Simulation summary

PBEsol run on Zn2Cu4Y (space group I4/mmm), +1.5% biaxial strain in the (001) plane finished: density of states within about 0.2 eV of the Fermi energy = 0.461 states/eV per atom, elastic strain energy = 4.635 meV per atom, half-trace of the in-plane stress tensor (compression negative) = 3.417 GPa
PBEsol run on CoCdF5 (space group Immm) finished: density of states within about 0.2 eV of the Fermi energy = 0.678 states/eV per atom, maximum local spin moment = 2.975 μB
PBEsol run on Ni3PdFe2Mn2 (space group P4/mmm) finished: density of states within about 0.2 eV of the Fermi energy = 0.817 states/eV per atom, spin polarisation in the vicinity of the Fermi level = -22.50 %, Hill shear modulus = 79.60 GPa, Young's modulus E in the Hill approximation = 207.6 GPa, elastic modulus C11 = 292.5 GPa, elastic modulus C12 = 53.85 GPa
PBEsol run on AlB2-type YB2 (space group P6/mmm), (10-11) surface, 11.4 Å film finished: density of states within about 0.2 eV of the Fermi energy = 0.378 states/eV per atom
LDA run on Au3YB2 (space group P6/mmm) finished: density of states within about 0.2 eV of the Fermi energy = 0.541 states/eV per atom
PBEsol run on PtZrGe2 (space group P4/nmm), at 8 GPa finished: density of states within about 0.2 eV of the Fermi energy = 0.432 states/eV per atom
r²SCAN run on Cu4Pd (space group Immm) finished: density of states within about 0.2 eV of the Fermi energy = 0.299 states/eV per atom, Hill shear modulus = 50.17 GPa, Young's modulus E in the Hill approximation = 136.8 GPa, ν_VRH = 0.363, polycrystalline P-wave velocity = 4.883 km s⁻¹, shear sound speed (polycrystalline) = 2.261 km s⁻¹
LDA run on TiTaFeCo (space group F-43m), -2% biaxial strain in the (001) plane finished: density of states within about 0.2 eV of the Fermi energy = 1.217 states/eV per atom, average vF = 2.849 10⁵ m/s, spin polarisation in the vicinity of the Fermi level = 0.35 %, maximum local spin moment = 0.441 μB
rev-vdW-DF2 run on GaZn2Y3 (space group P-3m1) finished: density of states within about 0.2 eV of the Fermi energy = 0.920 states/eV per atom
HSE06 run on AgPtLu2 (space group P4/mmm) finished: density of states within about 0.2 eV of the Fermi energy = 0.466 states/eV per atom, average vF = 7.702 10⁵ m/s
r²SCAN run on Pd4NdCa3 (space group P4/mmm) finished: density of states within about 0.2 eV of the Fermi energy = 0.629 states/eV per atom, spin polarisation in the vicinity of the Fermi level = 51.65 %, maximum local spin moment = 2.878 μB
r²SCAN run on TiHf4C5 (space group R-3m), on the lattice of Ta4TiC5 finished: density of states within about 0.2 eV of the Fermi energy = 0.127 states/eV per atom
PBEsol run on RuCuAl (space group P4/nmm) finished: density of states within about 0.2 eV of the Fermi energy = 0.754 states/eV per atom
r2SCAN+D3(BJ)+SOC run on Mo2TaNbAs6 (space group Cm), at 3 GPa finished: density of states within about 0.2 eV of the Fermi energy = 0.420 states/eV per atom
HSE06 run on InLaMg2Si (space group I4mm) finished: density of states within about 0.2 eV of the Fermi energy = 0.448 states/eV per atom
vdW-DF run on SnZn5Si (space group P4/mmm), on the lattice of Pd5SnSi finished: density of states within about 0.2 eV of the Fermi energy = 0.337 states/eV per atom